Computed values

With a learned potential, harmonic, on a structure that the potential relaxed and DFT didn't, we obtain for orthorhombic Pd₄Ca₃Ge₄ (space group Immm, no. 71) an ω_upper/ω_lower of the lowest phonon gap (MLIP, 1 if none) of 1.08, a ZPE (MLIP) of 27.9 meV atom⁻¹ and a harmonic lattice entropy at 298 K from ML force field phonons of 392 J/(mol K).
Calculations on tetragonal RuZr₃ (space group P4/mmm, no. 123) with a learned potential, harmonic, on a structure that the potential relaxed and DFT didn't yield an ω_upper/ω_lower of the lowest phonon gap (MLIP, 1 if none) of 1, a ZPE (MLIP) of 28.0 meV atom⁻¹ and a harmonic lattice entropy at 298 K from ML force field phonons of 138.4 J/(mol K).
With a learned potential, harmonic, on a structure that the potential relaxed and DFT didn't, we obtain for Co2BeAl4 (space group Cmmm) an ω_upper/ω_lower of the lowest phonon gap (MLIP, 1 if none) of 1, a ZPE (MLIP) of 52.0 meV atom⁻¹ and a harmonic lattice entropy at 298 K from ML force field phonons of 152.6 J/(mol K).
Calculations on trigonal Sn₃MgAs₂Br₂ (space group P3̄m1, no. 164) with PET-MAD, harmonic, on a structure that the potential relaxed and DFT didn't yield an ω_upper/ω_lower of the lowest phonon gap (MLIP, 1 if none) of 1, a ZPE (MLIP) of 21.5 meV atom⁻¹ and a harmonic lattice entropy at 298 K from ML force field phonons of 342.4 J/(mol K).
Calculations on triclinic Au₃SbSe₄ (space group P1̄, no. 2) with PET-MAD, harmonic, on a structure that the potential relaxed and DFT didn't yield an ω_upper/ω_lower of the lowest phonon gap (MLIP, 1 if none) of 1.17, a ZPE (MLIP) of 22.3 meV atom⁻¹ and a harmonic lattice entropy at 298 K from ML force field phonons of 358.4 J/(mol K).
Calculations on monoclinic W₈Cu₇PbO₃₂ (space group C2, no. 5) (element: Pb) with a learned potential, harmonic, on a structure that the potential relaxed and DFT didn't yield an ω_upper/ω_lower of the lowest phonon gap (MLIP, 1 if none) of 1.01, a ZPE (MLIP) of 70.8 meV atom⁻¹, a harmonic lattice entropy at 298 K from ML force field phonons of 950 J/(mol K) and a MLIP-predicted mean lead phonon frequency of 96 cm⁻¹.
Calculations on monoclinic Al₂Ba₂Se₅ (space group C2/c, no. 15) with PET-MAD, harmonic, on a structure that the potential relaxed and DFT didn't yield an ω_upper/ω_lower of the lowest phonon gap (MLIP, 1 if none) of 1.19, a ZPE (MLIP) of 29.6 meV atom⁻¹ and a harmonic lattice entropy at 298 K from ML force field phonons of 357.3 J/(mol K).
Calculations on K17CuC18O18N18 (space group C2) with a learned potential, harmonic, on a structure that the potential relaxed and DFT didn't yield an ω_upper/ω_lower of the lowest phonon gap (MLIP, 1 if none) of 1.55, a ZPE (MLIP) of 107.9 meV atom⁻¹ and a harmonic lattice entropy at 298 K from ML force field phonons of 1368 J/(mol K).
Calculations on rhombohedral ZnNiAsBr (space group R3̄m, no. 166) with PET-MAD, harmonic, on a structure that the potential relaxed and DFT didn't yield an ω_upper/ω_lower of the lowest phonon gap (MLIP, 1 if none) of 1.15, a ZPE (MLIP) of 28.3 meV atom⁻¹ and a harmonic lattice entropy at 298 K from ML force field phonons of 146.4 J/(mol K).
With a learned potential, harmonic, on a structure that the potential relaxed and DFT didn't, we obtain for orthorhombic AlTaGe (space group Fdd2, no. 43) an ω_upper/ω_lower of the lowest phonon gap (MLIP, 1 if none) of 1.14, a ZPE (MLIP) of 37.2 meV atom⁻¹ and a harmonic lattice entropy at 298 K from ML force field phonons of 87.9 J/(mol K).
Calculations on orthorhombic Hf₃CaN₄ (space group Cmmm, no. 65) with a learned potential, harmonic, on a structure that the potential relaxed and DFT didn't yield an ω_upper/ω_lower of the lowest phonon gap (MLIP, 1 if none) of 1.07, a ZPE (MLIP) of 63.4 meV atom⁻¹ and a harmonic lattice entropy at 298 K from ML force field phonons of 160.0 J/(mol K).
Calculations on orthorhombic SnSr₃OS₄ (space group Pca2₁, no. 29) with PET-MAD, harmonic, on a structure that the potential relaxed and DFT didn't yield an ω_upper/ω_lower of the lowest phonon gap (MLIP, 1 if none) of 1.14, a ZPE (MLIP) of 36.0 meV atom⁻¹ and a harmonic lattice entropy at 298 K from ML force field phonons of 290.7 J/(mol K).